First-principles data

crystal & symmetry & case & theory & remark & result \\
\hline
Mg6Sb2PN & Fm-3m & - & r²SCAN & - & mean Bader charge (Mg) 1.64 e; mean Bader charge (Sb) -2.32 e; mean Bader charge (P) -2.53 e; mean Bader charge (N) -2.67 e \\
Sc2MoC3 & Pbam & - & r²SCAN & - & field gradient Vzz (Mo) 11.8 ×10²¹ V/m²; field gradient's asymmetry (Mo) 0.39; quadrupole coupling size (Mo) 6.29 MHz; highest NQR line (Mo) 1.83 MHz \\
orthorhombic silicon diphosphide & Pnma & two-dimensional structure, 1 monolayer & rVV10 & - & cleavage energy 0.40 J/m² \\
UIr₂Ge₂ & P4/nmm & - & r²SCAN & - & net magnetic moment 0.00 μB per atom \\
CuAgAu & C2/m & - & r²SCAN & metallic, and in good metals electrons carry most of the heat & bulk over shear modulus 4.02; longitudinal sound speed 3.68 km/s; transverse sound speed 1.59 km/s; mean sound speed 1.80 km/s; Debye temperature 215 K; minimum lattice thermal conductivity 0.62 W/(m K) \\
K₃AgF₄ & I4/mmm & - & r²SCAN & - & nearest neighbours (Ag–F) 2.39 Å; nearest neighbours (K–F) 2.58 Å \\
Li₂Be₂PAs & P4mm & - & PET-OMAD-S (machine-learned potential) & - & lowest optical phonon at the zone centre (negative if imaginary) 157.4 cm⁻¹ \\
Ge3Si & Pmma & +1.5% biaxial strain in the (010) plane & GFN1-xTB (tight binding) & - & energy relative to the unstrained cell 4.273 meV/atom; mean in-plane stress, positive in tension 1.827 GPa \\
La₄IrGa₁₂ & Im3̄m & - & r²SCAN & - & unscreened plasma energy of free electrons 3.59 eV; lowest plasmon 13.76 eV; plasmonic quality −ε1/ε2 at 633 nm 0.17; sunlight absorbed by an opaque piece 35 %; daylight through a 10 nm film 16 %; mean interband ε2 from 800 to 2500 nm 48 \\
Sc4ZnGa & C2/m & - & r²SCAN & - & plasma frequency 2.45 eV; rms Fermi velocity 3.08 ×10⁵ m/s; resistivity times mean free path 27.3 ×10⁻¹⁶ Ω m²; lowest plasma frequency 0.89 eV; highest plasma frequency 3.23 eV; resistivity times mean free path along best axis 16.8 ×10⁻¹⁶ Ω m² \\
In₂Ti₂O₇ & C2/m & - & HSE & - & shortest distance from O to its first shell of neighbours 1.790 Å; longest distance from O to its first shell of neighbours 1.875 Å \\
BaSr₂RhIn & P4/mmm & - & r²SCAN & - & nearest neighbours (Rh–In) 2.71 Å; nearest neighbours (Sr–Rh) 2.87 Å; nearest neighbours (Ba–Sr) 3.95 Å \\
MnFeAl2 & P4/mmm & +2% biaxial strain in the (100) plane & HSE & without LO-TO splitting & highest zone-center phonon frequency 309 cm⁻¹ \\
Sc₃Pd₅In & P6₃/mcm & - & r²SCAN & - & reflectance (450 nm) 43 %; reflectance (550 nm) 44 %; reflectance (633 nm) 52 %; reflectance (650 nm) 54 % \\
C₄H₁₀Bi & P2₁/c & - & r2SCAN+rVV10 & - & nearest neighbours (C–H) 1.09 Å; nearest neighbours (C–Bi) 2.29 Å \\
MoPt2-type VNi₂ & - & - & HSE12s & without LO-TO splitting & highest zone-center phonon frequency 285 cm⁻¹ \\